compound  symmetry  case  theory  result
Sc₃GaO₆  Cmc2₁  free carriers (electrons)  r²SCAN+SOC  Seebeck coefficient at 600 K and a carrier concentration of 1e+18 cm⁻³ -835 μV K⁻¹; Seebeck coefficient at 600 K and a carrier concentration of 1e+19 cm⁻³ -636 μV K⁻¹; Seebeck coefficient at 600 K and a carrier concentration of 1e+20 cm⁻³ -438 μV K⁻¹; Seebeck coefficient at 600 K and a carrier concentration of 1e+21 cm⁻³ -239 μV K⁻¹
K3Ba2UTe6  C2/m  -  r²SCAN+rVV10  E_hull 13 meV per atom; cohesive energy per atom 3.83 eV atom⁻¹; crystal density 4.80 g/cm³; SOC-corrected formation energy -1.483 eV atom⁻¹